Computed values

formula, symmetry, case, theory, result
orthorhombic Cr6Rh5Pt, "Immm, #71", -, r²SCAN, "unsigned on-site spin magnetic moment (Cr, w/ SOC) 2.92 μ_B"
ZnS2, Pa-3, -, r²SCAN, bulk modulus B 81 GPa
rhombohedral La2PtS, "R-3m, #166", -, r2SCAN+rVV10, total DOS at the Fermi energy calculated with SOC 0.42 per eV per atom; E_coh (SOC) 5.97 eV/atom
tetragonal ordered CdSn0.5Si0.5As2, "I-4, #82", calculated at 300 K, r2SCAN+rVV10, median mean free path of heat-carrying phonons 210 nm; median group velocity of heat-carrying phonons 2.1 km/s; median relaxation time τ of the heat carriers 78 ps
tetragonal ScTiO, "P4/nmm, #129", -, HSE06, max abs(m) in Ti atomic spheres 0.75 μ_B
triclinic C21H16O, "P-1, #2", -, HSE06, calculated band gap 3.43 eV
tetragonal ordered CuGa0.5Al0.5Te2(110) slab, "I-4, #82", "terminated by CuAlTe2 over CuGaTe2, from the bulk band edges", r2SCAN+rVV10, surface electron affinity χ 3.94 eV
Fr2Ba2(CO3)3, I213, -, r²SCAN, energy above the hull (EAH) 0.0 meV/atom; D_calc 5.23 g/cc; energy of formation including the spin-orbit interaction -2.214 eV/atom